ZrVSb (space group I4/mmm, tetragonal) / HSE06 hybrid DFT / unit cell volume 229.8 Å³ / number of formula units Z 4
ordered SnS$_{1.25}$Se$_{0.75}$ (space group Pm, monoclinic) / optB88-vdW / volume of the conventional unit cell (12 atoms) 300.9 Å³ / volume per atom 25.08 Å³
Li$_2$Sn$_2$Te$_3$ (space group R$\bar{3}$m, rhombohedral) / r2SCAN+rVV10 / cell volume V (hexagonal axes, 21 atoms) 593.0 Å³
ordered Ga$_{0.5}$Al$_{0.5}$Sb (space group P3m1, trigonal) / DFT (PBE) / volume of the conventional unit cell 121.4 Å³ / number of atoms in the cell 4 / volume per atom 30.34 Å³
HfSnS$_4$ (space group I$\bar{4}$, tetragonal) / r2SCAN meta-GGA / cell volume (12 atoms) 350.7 Å³ / volume per atom 29.23 Å³
HfGe (space group Cmcm, orthorhombic) / r2SCAN-L / unit cell volume (Z = 4) 145.5 Å³
PtSiS (space group Pca2$_1$, orthorhombic) / r2SCAN+rVV10 / cell volume V 194.4 Å³ / number of formula units Z 4
Sc4ZrO (space group C2/c) / r2SCAN meta-GGA / unit cell volume (Z = 4) 476.6 Å³